First-principles data

crystal	space group	theory	heat capacity at constant volume (50 K) [J/(mol K)]	heat capacity at constant volume (100 K) [J/(mol K)]	heat capacity at constant volume (200 K) [J/(mol K)]	heat capacity at constant volume (298 K) [J/(mol K)]	heat capacity at constant volume (600 K) [J/(mol K)]	heat capacity at constant volume (1000 K) [J/(mol K)]	measured
CrTaO4	I41md	r2SCAN+U	12.0	37.2	82.8	109.2	136.8	144.6	-
Ca3SbP	Pmmn	r2SCAN+rVV10	38.5	80.5	110.0	117.5	123.0	124.0	-
bcc Mg	-	r2SCAN meta-GGA	6.1	15.0	21.6	23.3	24.5	24.8	Mg (P63/mmc): heat capacity = 24.89 J/(mol K) (near room temperature)
SrGeO3	P212121	r2SCAN meta-GGA	22.0	48.5	79.5	96.0	115.0	121.0	-
Mg2Pb	Fm-3m	r2SCAN meta-GGA	25.5	50.1	66.9	71.1	73.8	74.4	heat capacity = 72.43 J/(mol K) (300 K)
SbTeSe	C2/m	r2SCAN+rVV10	39.9	60.9	70.5	72.9	74.4	74.7	-
BaCaPb	Pnma	r2SCAN meta-GGA	45.3	63.6	71.7	73.5	74.4	74.7	-
MoCoB	Pnma	r2SCAN meta-GGA	4.8	22.8	47.7	59.4	70.2	73.2	-
HfTi2S6	P-31m	r2SCAN+rVV10	41.4	105.3	176.4	200.7	217.8	222.3	-
SrSnGeO5	C2/c	r2SCAN meta-GGA	25.6	66.4	121.6	151.2	184.0	193.6	-
Zn8TeSe7	F-43m	r2SCAN meta-GGA	136	270	358	379	394	397	-
Cu2ZrTe2S	C2/m	r2SCAN meta-GGA	52.2	101.4	133.2	141.6	147.6	148.8	-
LaInS3	Pnma	r2SCAN meta-GGA	35.0	75.5	107.5	116.0	122.5	124.0	-
ordered InAs0.75P0.25	P-43m	r2SCAN+rVV10	17.4	32.2	43.6	46.8	49.0	49.6	-
Zn2PtO4	P4322	r2SCAN meta-GGA	20.3	54.6	105.7	133.7	162.4	170.1	-
iridarsenite (IrAs2)	P21/c	r2SCAN meta-GGA	13.2	39.9	62.4	68.7	73.2	74.4	-
spinel MgCo2O4	-	r2SCAN+U	5.6	25.9	79.8	116.9	156.1	167.3	-
KSn(SO4)F	P-1	r2SCAN meta-GGA	48.8	88.8	126.4	148.0	179.2	191.2	-
Zn2V3O8	P1	r2SCAN+U	30	88	186	240	298	315	-
Na4LiCe3Se8	R-3m	r2SCAN+rVV10	166	304	371	386	395	398	-
LaAl(PO4)2	P-3	r2SCAN meta-GGA	28	74	145	191	257	282	-
PdSnF6	R-3	r2SCAN meta-GGA	39.2	88.8	143.2	168.0	190.4	196.0	-
YScN2	R-3m	r2SCAN meta-GGA	6.8	29.2	63.6	79.6	94.0	97.6	-
EuBi2O4I	P4/mmm	r2SCAN meta-GGA	55.2	99.2	151.2	173.6	192.0	196.8	-
CrPO4	Imma	r2SCAN+U	6.6	28.2	67.8	93.6	128.4	141.0	-
trigonal Te	-	r2SCAN+rVV10	15.1	21.5	24.0	24.5	24.8	24.9	heat capacity = 25.1 J/(mol K) (293 K)
columbite-type NiV2O6	Pbcn	r2SCAN+U	12.6	52.2	122.4	162.0	204.3	216.9	-
MnV4Se8	F-43m	r2SCAN meta-GGA	84	198	281	303	318	322	-
NiScF5	C2/c	r2SCAN+U	25.2	70.0	122.5	145.6	165.9	171.5	-
MgCd4Se5	I-4	r2SCAN+rVV10	103	177	226	238	246	248	-
Ca3SeO6	R-3	r2SCAN meta-GGA	17	66	146	189	231	243	-
Pt2Sn3	P63/mmc	r2SCAN meta-GGA	58.5	98.5	117.0	121.0	124.0	124.5	-